First-principles data

rev-vdW-DF2 run on Hf₄ZrTiN₄ (space group P2/m, monoclinic) (remark: doubtful: it includes the strain energy of another functional's geometry) finished: Hf₂ZrN₂–Hf₂TiN₂ mixing energy (R3̄m endmembers as reference) = 11.24 meV atom⁻¹